Simulation summary

crystal  symmetry  system  method  remark  result
AcHgO6I  P312  -  GGA-PBEsol  -  hole mass (harmonic mean over directions) 4.303 m_e; shear modulus (Hill average) 32.06 GPa; Young's modulus (Hill average) 87.65 GPa; elastic constant C11 177.8 GPa; elastic constant C12 124.0 GPa
AlGaNb<sub>2</sub>O<sub>8</sub>  P-1  -  r²SCAN  doubtful  hole mass (harmonic mean over directions) 2.147 m_e
ScAuO2  P63/mmc  -  AM05  -  hole mass (harmonic mean over directions) 0.627 m_e
CuAgZnBr<sub>4</sub>  P1  P1-type order, 67% pairs of dissimilar atoms  r²SCAN  doubtful  hole mass (harmonic mean over directions) 2.126 m_e
LuSc3N4  P-43m  -  r²SCAN  -  hole mass (harmonic mean over directions) 1.665 m_e
Sr<sub>3</sub>CaZn<sub>2</sub>N<sub>3</sub>Cl<sub>3</sub>  Cm  -  r²SCAN  doubtful  hole mass (harmonic mean over directions) 1.157 m_e
ScInN<sub>2</sub>  R-3m  -  revTPSS  -  hole mass (harmonic mean over directions) 0.404 m_e
Rb2ICl  Amm2  -  r²SCAN  -  hole mass (harmonic mean over directions) 1.925 m_e; highest zone-centre vibration of the computed cell 113.9 cm⁻¹; energy of mixing from RbI and RbCl in the P63/mmc structure 23.88 meV/atom
H<sub>2</sub>Ca<sub>2</sub>O<sub>3</sub>  P-3m1  ε = +1.6% along [11-20], all other strain components zero  HLE17  doubtful  hole mass (harmonic mean over directions) 2.121 m_e
Hf3ZrO8  P1  -  DFT-LDA  doubtful  hole mass (harmonic mean over directions) 2.553 m_e
RbPbRhF6  F-43m  at 6 GPa  OFR2  doubtful  hole mass (harmonic mean over directions) 4.505 m_e
CaTiBr<sub>5</sub>  C2/c  -  HSE  doubtful  hole mass (harmonic mean over directions) 4.961 m_e